First-principles data

At the r2SCAN level, Mn3C2 in R-3c shows a total spin moment of 6.77 μB per formula unit. According to r2SCAN, Fe₆RhSi in P4/mmm, tetragonal has a magnetic moment of 16.99 μB/formula unit. At the r2SCAN level, HfZr₂O in Pnna, orthorhombic shows a net moment of 0.00 μB/formula unit. At the r2SCAN level, Na₂ZnGeO₄ in Pc, monoclinic shows a total magnetic moment of 0.00 μB per formula unit. According to r2SCAN+rVV10, CsPbLaF₆ in P3, trigonal has a total magnetic moment of 0.00 μB per formula unit. At the r2SCAN+rVV10 level, Hf₅Ag₃B in P6₃/mcm, hexagonal shows a magnetic moment of 0.00 μB per formula unit. According to WC, HfMn₃Zn₈ in P3m1, trigonal (remark: another spin order may be lower) has a total magnetization per formula unit of 9.20 μ_B. At the LDA level, manganochromite (manganese(II) chromite) shows a net moment per formula unit of 0.99 μB. At the r2SCAN level, KCu₂NbS₄ in Ama2, orthorhombic shows a magnetic moment per formula unit of 0.00 μB. At the HSE06 level, MgNi₂O₄ in I4₁/amd, tetragonal (remark: the magnetic order is undecided) shows a magnetic moment of 2.00 μB per formula unit. According to r2SCAN, TiBeSi in P63/mmc has a total spin moment per formula unit of 0.00 μB. At the mBEEF level, MnPd4Cu3 in P4/mmm (remark: other calculations of this phase find no net moment) shows a magnetic moment of 4.74 μB per formula unit. According to r2SCAN, LiCrAs in P4/nmm, tetragonal has a total magnetic moment per formula unit of 0.00 μB. According to r2SCAN+U, LaMoF₆ in C2/m, monoclinic has a total spin moment per formula unit of 3.00 μB. According to r2SCAN, ScGaN₂ in Pmc2₁, orthorhombic has a magnetic moment of 0.00 μB/formula unit. At the HSE06 level, BeCr₁₂GeO₂₁ in R3, rhombohedral shows a net moment per formula unit of 0.00 μB. According to r2SCAN+rVV10, GdYAl2O6 in R32 (remark: another spin order may be lower) has a magnetic moment of 7.0 μB per formula unit. At the r2SCAN level, zircon-type ZrSiO₄ shows a total spin moment of 0.00 μB per formula unit. According to r2SCAN, Pt2Cu in P-3m1 has a total spin moment of 0.00 μB/formula unit. At the PBE level, CoNiCu in C2, monoclinic (remark: another spin order may be lower) shows a total spin moment of 2.24 μB per formula unit. According to r2SCAN, TiMnFe2 in P4/mmm has a net magnetic moment of 6.66 μB per formula unit. According to r2SCAN+rVV10, Li₂C₅O₅·2H₂O in C2/c, monoclinic has a total spin moment of 0.00 μB/formula unit. According to PBEsol, MnRhCoAl in F4̄3m, cubic (remark: other calculations of this phase find no net moment) has a magnetic moment of 4.03 μB per formula unit. According to r2SCAN+rVV10, La₃PI₃ in P3̄1m, trigonal has a magnetic moment per formula unit of 0.00 μB. According to r2SCAN, La2CuGaO6 in I4/m has a net magnetic moment of 0.00 μB/formula unit. According to r2SCAN+rVV10, MoSn₂S₆ in C2/m, monoclinic (remark: another spin order may be lower) has a magnetic moment per formula unit of 1.69 μB. At the r2SCAN level, LuAuSn in F4̄3m, cubic shows a magnetic moment of 0.00 μB/formula unit. At the r2SCAN level, KTi₆Ru₆Al₂Bi₂ in Amm2, orthorhombic shows a total spin moment per formula unit of 0.00 μB. At the LDA level, NbMo₂ReS₈ in P3m1, trigonal (remark: doubtful) shows a magnetic moment per formula unit of 0.00 μB. At the r2SCAN+rVV10 level, Cs₂PbBr₆ in Fm3̄m, cubic shows a net magnetic moment of 0.00 μB per formula unit. According to r2SCAN, Zr₃BeO in Cmcm, orthorhombic has a net magnetic moment of 0.00 μB per formula unit. According to r2SCAN, NiOsB in Pnma, orthorhombic has a magnetic moment per formula unit of 0.00 μB.